DFT results

## orthorhombic LaIr2Si (space group No. 63)
r²SCAN results
electrons per atom (filled shells, Si 3p): 2.7
band centre from the Fermi level (filled shells, Si 3p): -4.18 eV

## triclinic Au8ZnGa2 (space group No. 2)
r²SCAN results
electrons per atom (filled shells, Au 5d): 9.7
band centre from the Fermi level (filled shells, Au 5d): -4.75 eV
electrons per atom (filled shells, Zn 3d): 10
band centre from the Fermi level (filled shells, Zn 3d): -7.72 eV
electrons per atom (filled shells, Ga 4s): 1.4
band centre from the Fermi level (filled shells, Ga 4s): -7.04 eV

## cubic YAgZnAl (space group No. 216)
r²SCAN results
electrons per atom (filled shells, Y 4d): 2.7
band centre from the Fermi level (filled shells, Y 4d): -2.77 eV
electrons per atom (filled shells, Ag 4d): 9.7
band centre from the Fermi level (filled shells, Ag 4d): -5.79 eV
electrons per atom (filled shells, Zn 3d): 9.9
band centre from the Fermi level (filled shells, Zn 3d): -7.89 eV

## Ca3Ag2Ge3 (space group Cmcm)
r²SCAN results
electrons per atom (filled shells, Ag 4d): 9.8
band centre from the Fermi level (filled shells, Ag 4d): -5.10 eV
electrons per atom (filled shells, Ge 4s): 1.6
band centre from the Fermi level (filled shells, Ge 4s): -8.23 eV
electrons per atom (filled shells, Ge 4p): 3.7
band centre from the Fermi level (filled shells, Ge 4p): -2.06 eV

## IrPtGe2 (space group Pmn21)
r²SCAN results
electrons per atom (filled shells, Ge 4p): 2.7
band centre from the Fermi level (filled shells, Ge 4p): -4.51 eV

## orthorhombic MgInCrS4 (space group No. 74)
r²SCAN results
electrons per atom (filled shells, In 5s): 0.9
band centre from the valence band top (filled shells, In 5s): -6.13 eV
electrons per atom (filled shells, In 5p): 1.6
electrons per atom (filled shells, Cr 3d): 4.6
band centre from the valence band top (filled shells, Cr 3d): -1.87 eV
electrons per atom (filled shells, S 3p): 4.9

## rhombohedral ScHf2TaCo8 (space group No. 160)
r²SCAN results
electrons per atom (filled shells, Sc 3d): 2.0
band centre from the Fermi level (filled shells, Sc 3d): -2.47 eV
electrons per atom (filled shells, Hf 5d): 3.2
band centre from the Fermi level (filled shells, Hf 5d): -2.82 eV
electrons per atom (filled shells, Ta 5d): 4.1
band centre from the Fermi level (filled shells, Ta 5d): -2.73 eV

## tetragonal GeF4 (germanium tetrafluoride) (space group No. 139)
r2SCAN+rVV10 results
electrons per atom (filled shells, Ge 4s): 0.5
band centre from the valence band top (filled shells, Ge 4s): -7.49 eV
electrons per atom (filled shells, Ge 4p): 0.7
band centre from the valence band top (filled shells, Ge 4p): -4.72 eV
electrons per atom (filled shells, F 2p): 5.6
band centre from the valence band top (filled shells, F 2p): -2.23 eV

## monoclinic ordered Ta2.5Nb2.5Rh (space group No. 12)
r²SCAN results
electrons per atom (filled shells, Ta 5d): 4.0
band centre from the Fermi level (filled shells, Ta 5d): -2.03 eV
electrons per atom (filled shells, Nb 4d): 4.2
band centre from the Fermi level (filled shells, Nb 4d): -2.12 eV
electrons per atom (filled shells, Rh 4d): 8.2
band centre from the Fermi level (filled shells, Rh 4d): -3.38 eV

## tetragonal Ti3NbMn2 (space group No. 123)
r²SCAN results
electrons per atom (filled shells, Ti 3d): 2.9
band centre from the Fermi level (filled shells, Ti 3d): -1.64 eV
electrons per atom (filled shells, Nb 4d): 4.5
band centre from the Fermi level (filled shells, Nb 4d): -1.62 eV
electrons per atom (filled shells, Mn 3d): 6.0
band centre from the Fermi level (filled shells, Mn 3d): -1.62 eV

## monoclinic CaMn4O6 (space group No. 4)
r2SCAN+U results
electrons per atom (filled shells, Mn 3d): 5.1
band centre from the valence band top (filled shells, Mn 3d): -3.60 eV
electrons per atom (filled shells, O 2p): 5.2
band centre from the valence band top (filled shells, O 2p): -3.94 eV

## orthorhombic KHgI3·H2O (space group No. 33)
r2SCAN+rVV10 results
electrons per atom (filled shells, H 1s): 0.4
band centre from the valence band top (filled shells, H 1s): -7.77 eV
electrons per atom (filled shells, I 5p): 5.5
band centre from the valence band top (filled shells, I 5p): -1.27 eV

## La4AlSn3 (space group Pmm2)
r²SCAN results
electrons per atom (filled shells, La 5d): 2.1
band centre from the Fermi level (filled shells, La 5d): -1.57 eV
electrons per atom (filled shells, La 4f): 0.1
band centre from the Fermi level (filled shells, La 4f): -1.36 eV
electrons per atom (filled shells, Al 3p): 2.1
band centre from the Fermi level (filled shells, Al 3p): -1.58 eV

## tetragonal Zr2AuGa (space group No. 123)
r²SCAN results
electrons per atom (filled shells, Zr 4d): 3.1
band centre from the Fermi level (filled shells, Zr 4d): -1.92 eV
electrons per atom (filled shells, Au 5d): 9.5
band centre from the Fermi level (filled shells, Au 5d): -5.22 eV
electrons per atom (filled shells, Ga 4s): 1.2
band centre from the Fermi level (filled shells, Ga 4s): -6.69 eV

## monoclinic Au2GeTe2 (space group No. 14)
r2SCAN+rVV10 results
electrons per atom (filled shells, Te 5s): 1.8
band centre from the valence band top (filled shells, Te 5s): -11.63 eV
electrons per atom (filled shells, Te 5p): 4.3
band centre from the valence band top (filled shells, Te 5p): -3.18 eV

## Mg3RhGa4 (space group C2/m)
r²SCAN results
electrons per atom (filled shells, Rh 4d): 8.6
band centre from the Fermi level (filled shells, Rh 4d): -2.79 eV
electrons per atom (filled shells, Ga 4s): 1.3
band centre from the Fermi level (filled shells, Ga 4s): -6.67 eV
electrons per atom (filled shells, Ga 4p): 2.6
band centre from the Fermi level (filled shells, Ga 4p): -3.49 eV

## Ce(IO3)4 (space group P42/n)
r2SCAN+rVV10 results
electrons per atom (filled shells, O 2p): 4.8
band centre from the valence band top (filled shells, O 2p): -2.04 eV

## monoclinic Cs2RuO2F4 (space group No. 12)
r²SCAN results
electrons per atom (filled shells, F 2p): 5.6
band centre from the valence band top (filled shells, F 2p): -3.25 eV

## Sr2ScGaTe5 (space group Cmc21)
r2SCAN+rVV10 results
electrons per atom (filled shells, Sc 3d): 1.6
band centre from the valence band top (filled shells, Sc 3d): -1.97 eV
electrons per atom (filled shells, Ga 4s): 1.2
band centre from the valence band top (filled shells, Ga 4s): -7.06 eV
electrons per atom (filled shells, Ga 4p): 1.9
electrons per atom (filled shells, Te 5s): 1.8

## orthorhombic BaSrCdSb2 (space group No. 36)
r2SCAN+rVV10 results
electrons per atom (filled shells, Ba 5p): 6.0
band centre from the valence band top (filled shells, Ba 5p): -13.74 eV
electrons per atom (filled shells, Cd 4d): 10
band centre from the valence band top (filled shells, Cd 4d): -8.92 eV
electrons per atom (filled shells, Sb 5s): 1.8
band centre from the valence band top (filled shells, Sb 5s): -8.63 eV

## LaRuIrP2 (space group P4/nmm)
r²SCAN results
electrons per atom (filled shells, La 5d): 2.3
band centre from the Fermi level (filled shells, La 5d): -3.21 eV
electrons per atom (filled shells, La 4f): 0.2
band centre from the Fermi level (filled shells, La 4f): -2.15 eV
electrons per atom (filled shells, Ru 4d): 7.4
band centre from the Fermi level (filled shells, Ru 4d): -2.69 eV

## Ti8Nb2Ir (space group C2/m)
r²SCAN results
electrons per atom (filled shells, Ti 3d): 2.9
band centre from the Fermi level (filled shells, Ti 3d): -1.39 eV
electrons per atom (filled shells, Nb 4d): 4.5
band centre from the Fermi level (filled shells, Nb 4d): -1.65 eV
electrons per atom (filled shells, Ir 5d): 7.9
band centre from the Fermi level (filled shells, Ir 5d): -3.63 eV

## trigonal Ra3ZnNb2O9 (space group No. 164)
r²SCAN results
electrons per atom (filled shells, Zn 3d): 10
band centre from the valence band top (filled shells, Zn 3d): -4.46 eV
electrons per atom (filled shells, Nb 4d): 2.6
band centre from the valence band top (filled shells, Nb 4d): -3.10 eV
electrons per atom (filled shells, O 2p): 5.1
band centre from the valence band top (filled shells, O 2p): -1.74 eV

## orthorhombic BrF5 (bromine pentafluoride) (space group No. 36)
r2SCAN+rVV10 results
electrons per atom (filled shells, Br 4p): 2.2
band centre from the valence band top (filled shells, Br 4p): -6.80 eV
electrons per atom (filled shells, F 2p): 5.3
band centre from the valence band top (filled shells, F 2p): -2.58 eV

## orthorhombic Pd6GeBi2 (space group No. 71)
r²SCAN results
electrons per atom (filled shells, Bi 6s): 1.7
band centre from the Fermi level (filled shells, Bi 6s): -11.43 eV
electrons per atom (filled shells, Bi 6p): 3.1
band centre from the Fermi level (filled shells, Bi 6p): -3.75 eV

## orthorhombic AuSn4Sb (space group No. 63)
r²SCAN results
electrons per atom (filled shells, Sb 5s): 1.8
band centre from the Fermi level (filled shells, Sb 5s): -9.00 eV
electrons per atom (filled shells, Sb 5p): 3.2
band centre from the Fermi level (filled shells, Sb 5p): -2.88 eV

## rhombohedral La6TeBr8 (space group No. 148)
r2SCAN+rVV10 results
electrons per atom (filled shells, La 5d): 2.1
band centre from the Fermi level (filled shells, La 5d): -3.15 eV
electrons per atom (filled shells, La 4f): 0.2
band centre from the Fermi level (filled shells, La 4f): -2.01 eV
electrons per atom (filled shells, Te 5s): 1.5
band centre from the Fermi level (filled shells, Te 5s): -12.39 eV

## orthorhombic Pd2AuIn2 (space group No. 36)
r²SCAN results
electrons per atom (filled shells, Pd 4d): 9.4
band centre from the Fermi level (filled shells, Pd 4d): -2.88 eV
electrons per atom (filled shells, Au 5d): 9.6
band centre from the Fermi level (filled shells, Au 5d): -5.04 eV
electrons per atom (filled shells, In 5s): 1.2
band centre from the Fermi level (filled shells, In 5s): -6.04 eV

## monoclinic Hf2Mn7 (space group No. 5)
r²SCAN results
electrons per atom (filled shells, Hf 5d): 3.3
band centre from the Fermi level (filled shells, Hf 5d): -2.15 eV
electrons per atom (filled shells, Mn 3d): 5.6
band centre from the Fermi level (filled shells, Mn 3d): -3.08 eV

## triclinic C13H18ClNO2S (space group No. 2)
r2SCAN+rVV10 results
electrons per atom (filled shells, C 2p): 2.9
band centre from the valence band top (filled shells, C 2p): -4.19 eV
electrons per atom (filled shells, H 1s): 0.7
band centre from the valence band top (filled shells, H 1s): -4.73 eV
electrons per atom (filled shells, O 2p): 4.8
band centre from the valence band top (filled shells, O 2p): -3.17 eV

## orthorhombic CaFe6Al6 (space group No. 71)
r²SCAN results
electrons per atom (filled shells, Fe 3d): 6.8
band centre from the Fermi level (filled shells, Fe 3d): -2.28 eV
electrons per atom (filled shells, Al 3p): 2.4
band centre from the Fermi level (filled shells, Al 3p): -3.28 eV

## tetragonal CaMnRhSi2 (space group No. 119)
r²SCAN results
electrons per atom (filled shells, Mn 3d): 5.8
band centre from the Fermi level (filled shells, Mn 3d): -2.80 eV
electrons per atom (filled shells, Rh 4d): 8.5
band centre from the Fermi level (filled shells, Rh 4d): -3.22 eV
electrons per atom (filled shells, Si 3p): 3.2
band centre from the Fermi level (filled shells, Si 3p): -3.36 eV